Computed values

- AgCuTiTe₃ (401̄) (C2/m), outermost layer AgTe, subsurface Te: r2SCAN+rVV10 isotropic part of the surface stress tensor (positive for tension) 0.2 N/m
- Y₆ZnSe₂S₃ (C2/m): DFT-r2SCAN Bader partial charge averaged over Y sites 1.71 e, Bader partial charge averaged over Zn sites -2.13 e, Bader partial charge averaged over Se sites -1.58 e, Bader partial charge averaged over S sites -1.66 e
- BaSr5O6 (C2/m), (111) surface, ending in Sr2O2 over BaSrO2, from the bulk band edges: DFT-HSE06 conduction band minimum below the vacuum level -0.10 eV
- AuBe₁₂ (I4/mmm): the RPA on formation and cohesion (on r2SCAN's orbitals) RPA cohesive energy 3.11 eV atom⁻¹, RPA formation energy 0.09 eV atom⁻¹
- H₄MnSb₃NS₆ (R3): DFT-HSE06 formation energy -0.42 eV atom⁻¹
- Ta₄PtSi (P4/mcc): DFT-r2SCAN optical dielectric constant (real part, 633 nm) 7.8, ε_2 at 633 nm 27
- Sr2YAlCr2O7 (Ima2): r2SCAN+U O 2p orbital occupancy per atom 5.2, centre of gravity of the occupied O 2p states with respect to the top of the valence band -3.89 eV
- ScRu₂Ga (P4/mmm): DFT-r2SCAN worst-axis ρ_0λ 9.49 ×10⁻¹⁶ Ω m²
- Fe₃Pd₄Cu (I4/mmm): DFT-r2SCAN interband ε_2 at 0.5 eV 37, interband ε_2 at 0.75 eV 26, interband ε_2 at 1 eV 28, interband ε_2 at 1.25 eV 29, interband ε_2 at 1.5 eV 31, interband ε_2 at 2 eV 23
- zirconium diphosphate (Pnnm), Li interstitial: r2SCAN with HSE06 band edges (remark: further charges may be stable; The perfect crystal gains by a distortion that a defect or a carrier set off in another calculation, so it is probably unstable at 0 K, and these numbers are for the undistorted form) PL band width W(300 K) for hole capture by the 0 state 0.82 eV
- α-nickel molybdate, Ni-site Ta (site 1 of 2), 1 in every 4 substituted: DFT-r2SCAN maximum local spin moment 1.669 μB
- LiAlSi2O6·H2O (P1): DFT-r2SCAN highest infrared-active longitudinal optical mode frequency 3758 1/cm